Simulation summary

BeCd3Te4 in Amm2 by r²SCAN → frequency of the lowest Γ-point optical mode (negative values denote imaginary frequencies) 26.47 1/cm, ε∞ (isotropic average) 7.413, static refractive index n(0) averaged over directions 2.723
NbV3C4 (niobium vanadium carbide) in Pm-3m by r²SCAN → frequency of the lowest Γ-point optical mode (negative values denote imaginary frequencies) 211.3 1/cm